Calculated properties

| Formula | Symmetry | Method | Stiffness coefficient c44 [GPa] | Stiffness coefficient c55 [GPa] | Stiffness coefficient c66 [GPa] |
|---|---|---|---|---|---|
| Al5Ga3 | Cmmm, #65 | r2SCAN | 21.0 | 20.6 | 21.7 |